Computed values

In<sub>2</sub>GaAs<sub>3</sub> (P3m1, #156) by r2SCAN -> volume of the unit cell (Z = 1) 159.5 Å³
Sn5C (I-4m2) by optB88-vdW -> volume of the unit cell 348.4 Å³, number of formula units Z 2, volume per atom 29.03 Å³